At the r2SCAN+rVV10 level, amorphous Hf₂₀.₁La₁₅.₈O₆₄ (remark: a learned potential made the glass; this method failed its lab check; its conductivities tend to be low) shows a harmonic (Allen-Feldman) thermal conductivity at 600 K of 0.876 W/(m·K).
At the r2SCAN+rVV10 level, amorphous Ti53Ga30Si17 oxide (remark: a learned potential made the glass; this method failed its lab check; its conductivities tend to be low) shows a harmonic (Allen-Feldman) thermal conductivity at 100 K of 0.459 W/(m·K), a harmonic (Allen-Feldman) thermal conductivity at 150 K of 0.645 W/(m·K), a harmonic (Allen-Feldman) thermal conductivity at 200 K of 0.778 W/(m·K), a harmonic (Allen-Feldman) thermal conductivity at 250 K of 0.874 W/(m·K), a harmonic (Allen-Feldman) thermal conductivity at 400 K of 1.04 W/(m·K) and a harmonic (Allen-Feldman) thermal conductivity at 500 K of 1.09 W/(m·K).
At the r2SCAN+rVV10 level, amorphous Al₁₆.₆Zr₁₀.₈Si₅.₄Hf₃.₂O₆₃.₉ (remark: a learned potential made the glass; this method failed its lab check; its conductivities tend to be low) shows a harmonic (Allen-Feldman) thermal conductivity at 100 K of 0.437 W/(m·K), a harmonic (Allen-Feldman) thermal conductivity at 150 K of 0.644 W/(m·K), a harmonic (Allen-Feldman) thermal conductivity at 200 K of 0.799 W/(m·K), a harmonic (Allen-Feldman) thermal conductivity at 250 K of 0.912 W/(m·K), a harmonic (Allen-Feldman) thermal conductivity at 400 K of 1.10 W/(m·K) and a harmonic (Allen-Feldman) thermal conductivity at 500 K of 1.16 W/(m·K).
According to r2SCAN+rVV10, amorphous Ga₁₃.₁Ta₁₁.₁Hf₉.₄O₆₆.₃ (remark: a learned potential made the glass; this method failed its lab check; its conductivities tend to be low) has a harmonic (Allen-Feldman) thermal conductivity at 600 K of 0.867 W/(m·K).
According to r2SCAN+rVV10, amorphous Sn₁₈.₇Zn₉.₉In₉.₆O₆₁.₈ (remark: a learned potential made the glass; this method failed its lab check; its conductivities tend to be low) has a harmonic (Allen-Feldman) thermal conductivity at 600 K of 0.890 W/(m·K).
At the r2SCAN+rVV10 level, amorphous Zn35In33Ga32 oxide (remark: a learned potential made the glass; this method failed its lab check; its conductivities tend to be low) shows a harmonic (Allen-Feldman) thermal conductivity at 600 K of 0.852 W/(m·K).
According to r2SCAN+rVV10, amorphous Zn₃₂.₇Hf₆.₆Sn₄.₉O₅₅.₈ (remark: a learned potential made the glass; this method failed its lab check; its conductivities tend to be low) has a harmonic (Allen-Feldman) thermal conductivity at 600 K of 0.909 W/(m·K).
According to r2SCAN+rVV10, amorphous Hf₁₇.₅Sc₈.₄Al₆.₉La₃.₆O₆₃.₅ (remark: a learned potential made the glass; this method failed its lab check; its conductivities tend to be low) has a harmonic (Allen-Feldman) thermal conductivity at 600 K of 1.00 W/(m·K).
At the r2SCAN+rVV10 level, amorphous In₂₇Sn₈.₂Zn₃.₉O₆₀.₉ (remark: a learned potential made the glass; this method failed its lab check; its conductivities tend to be low) shows a harmonic (Allen-Feldman) thermal conductivity at 600 K of 0.883 W/(m·K).
At the r2SCAN+rVV10 level, amorphous Si₂₉K₈.₇O₆₂.₃ (remark: a learned potential made the glass; this method failed its lab check; its conductivities tend to be low) shows a harmonic (Allen-Feldman) thermal conductivity at 600 K of 0.854 W/(m·K).
At the r2SCAN+rVV10 level, amorphous La₂₃.₉Y₁₀.₆Al₉.₈O₃₄N₂₁.₇ (remark: a learned potential made the glass; this method failed its lab check; its conductivities tend to be low) shows a harmonic (Allen-Feldman) thermal conductivity at 600 K of 0.811 W/(m·K).
At the r2SCAN+rVV10 level, amorphous Al₂₄.₃Hf₇.₁Ti₆O₆₂.₆ (remark: a learned potential made the glass; this method failed its lab check; its conductivities tend to be low) shows a harmonic (Allen-Feldman) thermal conductivity at 100 K of 0.440 W/(m·K), a harmonic (Allen-Feldman) thermal conductivity at 150 K of 0.694 W/(m·K), a harmonic (Allen-Feldman) thermal conductivity at 200 K of 0.895 W/(m·K), a harmonic (Allen-Feldman) thermal conductivity at 250 K of 1.05 W/(m·K), a harmonic (Allen-Feldman) thermal conductivity at 400 K of 1.30 W/(m·K) and a harmonic (Allen-Feldman) thermal conductivity at 500 K of 1.38 W/(m·K).